Simulation summary

r2SCAN with HSE06 band edges predicts that a Cd-on-Na antisite defect in Na14Cd2O9 [P-3] (6g (0.04, 0.36, 0.09), in the defect's most favourable growth limit) has a formation energy at the VBM for charge state +1 of -1.63 eV, a formation energy at the VBM for charge state 0 of 1.16 eV and a formation energy at the VBM for charge state -1 of 4.40 eV.
r2SCAN with HSE06 band edges gives substitutional Tb on the Y site in M'-yttrium orthotantalate (in the growth regime where the defect forms most readily) a formation energy at the VBM for charge state 0 of 0.05 eV.
r2SCAN with HSE06 band edges predicts that a P-on-Ga antisite defect in chalcopyrite Ga2AsP (in the growth regime where the defect forms most readily) has a formation energy at the VBM for charge state +2 of 0.43 eV, a formation energy at the VBM for charge state +1 of 1.17 eV, a formation energy at the VBM for charge state 0 of 2.14 eV, a formation energy at the VBM for charge state -1 of 3.76 eV, a formation energy at the VBM for charge state -2 of 5.64 eV and a formation energy at the VBM for charge state -3 of 8.25 eV.
r2SCAN with HSE06 band edges gives a K self-interstitial in potassium beryllium phosphate (KBePO4) [Pna2_1] (in the growth regime where the defect forms most readily) (remark: further charges may be stable) a formation energy at the VBM for charge state +1 of -2.22 eV.
r2SCAN with HSE06 band edges gives a La-on-Ga antisite defect in La2GaN3 [C2/c] (in equilibrium with the competing phases the host would decompose into) a formation energy at the VBM for charge state +2 of 1.79 eV, a formation energy at the VBM for charge state +1 of 2.08 eV, a formation energy at the VBM for charge state 0 of 2.85 eV, a formation energy at the VBM for charge state -1 of 5.62 eV and a formation energy at the VBM for charge state -2 of 7.96 eV.
r2SCAN with HSE06 band edges gives substitutional N on the O site in Nb2O2(SO4)3 [Pna2_1] (Wyckoff position 4a at (0.21, 0.47, 0.04), chemical potentials most favourable to the defect) (remark: further charges may be stable) a formation energy at the VBM for charge state +3 of -0.08 eV, a formation energy at the VBM for charge state +2 of 0.17 eV, a formation energy at the VBM for charge state +1 of 2.02 eV, a formation energy at the VBM for charge state 0 of 3.80 eV and a formation energy at the VBM for charge state -1 of 6.13 eV.
r2SCAN with HSE06 band edges predicts that substitutional Ge on the P site in InSiP3 [Pnma] (8d site (0.1, 0.07, 0.59), growth conditions most favorable to the defect) has a formation energy at the VBM for charge state 0 of 0.88 eV and a formation energy at the VBM for charge state -1 of 0.89 eV.
r2SCAN with HSE06 band edges gives Ag vacancy in Ag2BiSbSe4 [Imma] (site 4a at 0 0 0, in the growth that favours it most) a formation energy at the VBM for charge state 0 of -0.04 eV and a formation energy at the VBM for charge state -1 of -0.04 eV.
r2SCAN+rVV10 with HSE06 band edges gives Y on Sc's site in YScSe3 [C2/m] (site 2d at 0 0.5 0.5, in the growth that favours it most) a formation energy at the VBM for charge state 0 of -0.05 eV.
r2SCAN with HSE06 band edges gives an O self-interstitial in strontium gallate (SrGa2O4) [P2_1/c] (in the growth regime where the defect forms most readily) (remark: further charges may be stable) a formation energy at the VBM for charge state +1 of 1.17 eV, a formation energy at the VBM for charge state 0 of 2.17 eV, a formation energy at the VBM for charge state -1 of 4.62 eV and a formation energy at the VBM for charge state -2 of 7.00 eV.
r2SCAN with HSE06 band edges predicts that S on Bi's site in Bi2In4S9 [P-3c1] (in the growth that favours it most) has a formation energy at the VBM for charge state +1 of 0.98 eV, a formation energy at the VBM for charge state 0 of 1.65 eV, a formation energy at the VBM for charge state -1 of 2.37 eV, a formation energy at the VBM for charge state -2 of 3.83 eV and a formation energy at the VBM for charge state -3 of 5.07 eV.
r2SCAN with HSE06 band edges predicts that Cu on Zn's site in ZnO [P63mc] (site 2b at 1/3 2/3 0.83, in the growth that favours it most) has a formation energy at the VBM for charge state 0 of 0.82 eV and a formation energy at the VBM for charge state -1 of 3.37 eV.